Calculated properties

1. LaY₃ in Cmmm, no. 65: r2SCAN meta-GGA magnetic moment 0.00 μB per formula unit
2. Ca₃Al₂O₆ in R-3, no. 148: PBE0 magnetic moment 0.00 μB per formula unit
3. FeCoMn₂ in F-43m, no. 216: DFT (PBE) magnetic moment 6.83 μB per formula unit
4. Mn₂Fe₃Al₃ in C2/m, no. 12: r2SCAN meta-GGA magnetic moment 12.30 μB per formula unit